Calculated properties

At the r2SCAN+U level, the lutetium magnesium chromium oxide Lu$_{2}$MgCrO$_{6}$ in P-1 shows a unit-cell volume of 108.1 Å³ and a number of formula units Z of 1.
According to r2SCAN+rVV10, Ag$_{2}$BiGeO$_{5}$ in P-1 has a volume of the unit cell (Z = 4) of 518.4 Å³ and a volume per atom of 14.40 Å³.
According to HSE06 hybrid DFT, intermetallic La$_{4}$Pt$_{2}$CuAg$_{5}$ in Fmm2 has a unit cell volume of 1156 Å³ and a number of atoms in the cell of 48.
At the HSE06 hybrid DFT level, Cs2RbKH4 in P4/mmm shows a unit cell volume of 235.7 Å³ and a number of atoms in the cell of 8.
At the rMS-RPBEl level, ZrNi2B2 in I4/mmm shows a volume of the conventional unit cell (Z = 2) of 103.3 Å³.
According to HSE06 hybrid DFT, the scandium nickel rhodium boride Sc$_{2}$Ni$_{5}$RhB$_{4}$ in Cmmm has a volume of the conventional unit cell (24 atoms) of 255.8 Å³.
At the r2SCAN meta-GGA level, intermetallic La$_{6}$Mg$_{23}$ in Fm-3m shows a conventional cell volume (116 atoms) of 3100 Å³.
According to vdW-DF-cx, Ga$_{2}$PSb in R3m has a volume of the conventional unit cell (hexagonal axes) of 584.7 Å³ and a number of atoms in the cell of 24.
At the DFT (PBEsol) level, AuO$_{4}$Sb in C2/c shows a volume of the unit cell of 395.6 Å³ and a number of formula units Z of 4.
At the r2SCAN meta-GGA level, As$_{3}$Ga$_{2}$In$_{3}$P$_{2}$ in R3m shows a cell volume (hexagonal axes) of 753.7 Å³, a number of formula units Z of 3 and a volume per atom of 25.12 Å³.
At the r2SCAN meta-GGA level, Cs3PSeS2 in Cc shows a unit-cell volume (Z = 4) of 1003 Å³ and a volume per atom of 35.82 Å³.
According to r2SCAN meta-GGA, Cs3Au2 in Pnma has a unit cell volume of 971.0 Å³ and a number of atoms in the cell of 20.